Computed values

Calculations on RbK(N3)2 (space group I422) with r²SCAN shifted to the HSE06 gap yield a n_⊥c (λ = 589 nm) of 1.89 and a n (E ∥ c, λ = 589 nm) of 1.46.

With r²SCAN+rVV10 shifted to the HSE06 gap, we obtain for KLiGeCl4 (space group P21/m) a refractive index at 589 nm for light polarized nearly perpendicular to the ab plane of 1.81, a n_b(589 nm) of 1.84 and a refractive index n at 8° from [100] (λ = 589 nm) of 1.92.

With r²SCAN+rVV10 shifted to the HSE06 gap, we obtain for trigonal Hg2CuRb3Cl8 (space group P-3m1) a n_⊥c (λ = 589 nm) of 2.31 and a n (E ∥ c, λ = 589 nm) of 2.18.

Calculations on Cm2O2S (space group P-3m1) with r²SCAN shifted to the HSE06 gap yield a n_⊥c (λ = 589 nm) of 2.38 and a n (E ∥ c, λ = 589 nm) of 2.39.